TiVCP (space group P6_3mc)
functional: DFT-r2SCAN
ε_2 at 0.5 eV excluding the intraband (Drude) term: 64
ε_2 at 0.75 eV excluding the intraband (Drude) term: 52
ε_2 at 1 eV excluding the intraband (Drude) term: 43
ε_2 at 1.25 eV excluding the intraband (Drude) term: 33
ε_2 at 1.5 eV excluding the intraband (Drude) term: 26
ε_2 at 2 eV excluding the intraband (Drude) term: 21

polar orthorhombic HfO2 (space group Pca2_1), indium on the hafnium site (In_Hf)
functional: r²SCAN with HSE06 band edges
remark: further charges may be stable
emission linewidth at 300 K for electron capture by the 0 charge state: 0.64 eV

BeGeSb2 (space group I-42d)
functional: DFT-r2SCAN
D_calc: 5.300 g/cm³
average nearest-neighbor distance: 2.502 Å
lattice parameter a: 5.875 Å
unit-cell parameter c: 11.80 Å
average Sb-site bond length (4 nearest neighbors): 2.552 Å

Ca2Zr3O8 (space group C2/m), at T = 600 K
functional: DFT-r2SCAN
50% quantile of the κ_L-weighted phonon frequency distribution for a 100 nm grain size: 76 cm^-1
90% quantile of the κ_L-weighted phonon frequency distribution for a 100 nm grain size: 263 cm^-1

LiY4ZnAl2 (space group R-3m)
functional: DFT-r2SCAN
aluminum electric field gradient (EFG) asymmetry parameter: 0.00
modulus of the aluminum nuclear quadrupole coupling e²Qq/h: 0.888 MHz
highest nuclear quadrupole resonance frequency of aluminum: 0.266 MHz

P63/mmc Ta2GaC(0001) on Pnnm InS(101)
functional: r²SCAN+rVV10
shortest interatomic distance across the interface: 2.48 Å
interface dipole Δ: 0.707 eV

Zr(HPO4)2·H2O (space group P2_1/c)
functional: DFT-HSE06
theoretical band gap: 6.84 eV

ZrMnSi (space group Pnma), (001) face, outermost layer Zr, subsurface Si
functional: DFT-r2SCAN
isotropic surface stress f (tensile positive): 0.8 N/m